DFT results

| Compound | Symmetry | System | Method | Remark | Result | observed |
|---|---|---|---|---|---|---|
| Sr3GdSb3 | Cc | - | r2SCAN+rVV10 | - | average partial charge on strontium by Bader partitioning 1.36 e; average partial charge on gadolinium by Bader partitioning 1.59 e; average partial charge on antimony by Bader partitioning -1.89 e | - |
| ZrTa2Mo | P4/mmm | - | PET-OMat-S (machine-learned potential) | - | volume per atom 18.8 A^3/atom | - |
| Cr4Al3 | I4/mmm | zinc-for-aluminum substitution (Zn_Al) (next to 8 Al and 6 Cr), substituted fraction x = 1/15 | SevenNet-l3i5 (machine-learned potential) | - | energy of substitution 0.12 eV | - |
| ZrSe2 | R-3m | - | SOGGA11 | - | calculated band-gap energy 0.40 eV | ZrSe2 (1T, P-3m1): band gap 1.1 eV |
| TiTaO4 | I-4m2 | - | CHGNet 0.3.0 (machine-learned potential) | - | second-order elastic constant C44 6.83 GPa; Hill-averaged Poisson ratio 0.414 | - |
| Cs2HgPbCl6 | Fm-3m | - | DFT-HSE06 | - | calculated smallest valence-to-conduction band gap at the same k-point 3.147 eV | - |
| Ba3Bi2ZnO9 | P-3m1 | - | DFT-r2SCAN | - | absolute value of eQV_zz/h at the zinc nucleus 1.17 MHz; highest nuclear quadrupole resonance frequency of zinc 0.350 MHz | - |
| Au2Ga2SSe3 | C2 | - | optPBE-vdW | doubtful: this method may have relaxed the cell to another structure than the given one | hole effective mass (harmonic mean over directions) 0.576 m0 | - |
| HfS2 | Fd-3m | positive charge carriers (holes) | HSE06+SOC | - | thermopower at 300 K for a doping level of 1e+18 cm⁻³ 532 μV K⁻¹; thermopower at 300 K for a doping level of 1e+19 cm⁻³ 336 μV K⁻¹; thermopower at 300 K for a doping level of 1e+20 cm⁻³ 158 μV K⁻¹; thermopower at 300 K for a doping level of 1e+21 cm⁻³ 59 μV K⁻¹ | - |
| Sc5O6 | C2/m | - | DFT-r2SCAN | - | bulk modulus 166 GPa | - |
| Y3WB7 | Cmcm | - | DFT-r2SCAN | - | Re(ε) at 633 nm 8.0; imaginary relative permittivity (2nk) at 633 nm 13 | - |
| Ca4CuAu | C2/c | - | DFT-r2SCAN | - | CIELAB lightness L* 86; colour parameter a* -2; b* coordinate in CIELAB colour space 7; metric chroma C*_ab 7 | - |